{"formula": "Ge₂SbTe₃", "sg": "P2₁/m, No. 11", "xc": "rVV10", "cell volume [Å³]": 381.4, "number of atoms in the cell": 12}
{"formula": "monoclinic Cu₂GeS₃", "sg": "Cc, No. 9", "xc": "PET-MAD-S 1.6 (machine-learned potential)", "conventional cell volume (Z = 4) [Å³]": 438.8}
{"formula": "RbTlTeSe4", "sg": "Cm", "xc": "MACE-MPA-0 (machine-learned potential)", "cell volume V [Å³]": 461.3, "number of atoms in the cell": 14, "volume per atom [Å³]": 32.95}
{"formula": "FeW₂O₆", "sg": "P4₂/mnm, No. 136", "xc": "DFT (r2SCAN)", "volume of the unit cell (Z = 2) [Å³]": 197.1}
{"formula": "MgCu₅", "sg": "C2/m, No. 12", "xc": "PET-OMAD-S (machine-learned potential)", "unit-cell volume (Z = 2) [Å³]": 147.5, "volume per atom [Å³]": 12.29}
{"formula": "Hf₂V₃Pt", "sg": "R3̄m, No. 166", "xc": "hybrid DFT (HSE06)", "volume of the conventional unit cell (hexagonal axes) [Å³]": 291.0, "number of formula units Z": 3, "volume per atom [Å³]": 16.17}
{"formula": "B82-Zr₂Al", "xc": "SCAN+rVV10", "volume of the unit cell (Z = 2) [Å³]": 122.1}
{"formula": "Ta₄GeC₂P", "sg": "P6̄m2, No. 187", "xc": "DFT (r2SCAN)", "volume of the unit cell (Z = 1) [Å³]": 110.5}
{"formula": "SnHgSeTe", "sg": "R3m, No. 160", "xc": "PBE+D3(BJ)", "cell volume V (hexagonal axes, 12 atoms) [Å³]": 392.0}
{"formula": "Al₁₂P₉Sb₂As", "sg": "Cm, No. 8", "xc": "DFT (r2SCAN)", "cell volume V (Z = 2) [Å³]": 1057, "volume per atom [Å³]": 22.02}
{"formula": "MgSnO₃", "sg": "P2₁/m, No. 11", "xc": "optB88-vdW", "cell volume V [Å³]": 139.2, "number of atoms in the cell": 10}
{"formula": "BaAl₂Si₂O₈", "sg": "P3̄, No. 147", "xc": "DFT (PBEsol)", "cell volume [Å³]": 189.5, "number of atoms in the cell": 13, "volume per atom [Å³]": 14.57}
{"formula": "LiCaGeSe₃", "sg": "P3̄1m, No. 162", "xc": "HSEsol", "unit cell volume (Z = 2) [Å³]": 279.5}
{"formula": "Mg2AgZn16", "sg": "R3m", "xc": "DFT (r2SCAN)", "unit cell volume (hexagonal axes) [Å³]": 875.5, "number of formula units Z": 3}
{"formula": "Nd3Cu2Hf(PO4)(SO4)3(TeO3)4", "sg": "P1", "xc": "r2SCAN+U", "cell volume V [Å³]": 573.3, "number of formula units Z": 1}
{"formula": "MgCd₆Se₅Te₂", "sg": "R3m, No. 160", "xc": "DFT (r2SCAN)", "cell volume V (hexagonal axes) [Å³]": 1275, "number of atoms in the cell": 42}
{"formula": "BaRhIrAs₂", "sg": "I4̄m2, No. 119", "xc": "DFT (r2SCAN)", "conventional cell volume [Å³]": 214.4, "number of formula units Z": 2}
{"formula": "Na₃SbSe₄", "sg": "I4̄2m, No. 121", "xc": "r2SCAN+SOC", "unit-cell volume [Å³]": 525.4, "number of atoms in the cell": 16}
{"formula": "Mg₂NiGa", "sg": "Fm3̄m, No. 225", "xc": "DFT (PBEsol)", "cell volume V (16 atoms) [Å³]": 249.6, "volume per atom [Å³]": 15.60}
{"formula": "melilite-type La₂Be₂GeO₇", "xc": "DFT (r2SCAN)", "unit cell volume [Å³]": 292.8, "number of atoms in the cell": 24}
{"formula": "NbIrPb", "sg": "F4̄3m, No. 216", "xc": "MS2", "cell volume V [Å³]": 244.8, "number of formula units Z": 4}
{"formula": "Ca₂CuO₂Cl₂", "sg": "I4/mmm, No. 139", "xc": "DFT (PBEsol)", "cell volume V [Å³]": 218.7, "number of atoms in the cell": 14}
{"formula": "Li4Cl3Br", "sg": "Pm-3m", "xc": "BEEF-vdW", "unit cell volume (8 atoms) [Å³]": 144.1}
{"formula": "CaWO4", "sg": "I41/a", "xc": "r2SCANh", "unit cell volume [Å³]": 310.6, "number of formula units Z": 4, "volume per atom [Å³]": 12.94}